tetragonal TaPd2Ni (P4/mmm, #123), -1.2% (001) biaxial strain by HSE03 → calculated energy gap 0.00 eV
triclinic MgZr4N6 (P-1, #2) by hybrid DFT (HSE06) → calculated energy gap 1.57 eV